compound; symmetry; functional; remark; result
tetragonal Ti2FePt9; P4/mmm, No. 123; r²SCAN; -; "shear modulus 111 GPa; Young's modulus 290 GPa; Poisson ratio 0.31; density 17.7 g/cm³; hydrostatic bulk modulus 255 GPa; universal anisotropy index 0.32"
tetragonal Sr2Pt4SnAs3; P-4m2, No. 115; r²SCAN; -; "absorption of a small sphere in water (400 to 700 nm) 24 μm²/μm³; absorption of a small sphere in water (700 to 1350 nm) 7.4 μm²/μm³"
TaNbWMo; F-43m; r²SCAN; metallic, and in good metals electrons carry most of the heat; "electronic thermal conductivity by Wiedemann Franz at 300 K 150 W/(m K); bulk over shear modulus 3.13; longitudinal sound speed 5.00 km/s; transverse sound speed 2.37 km/s; mean sound speed 2.66 km/s; Debye temperature 310 K; minimum lattice thermal conductivity 0.83 W/(m K)"
orthorhombic Li2TaNbO6; Amm2, No. 38; AM05; doubtful; mean electron mass 2.72 m_e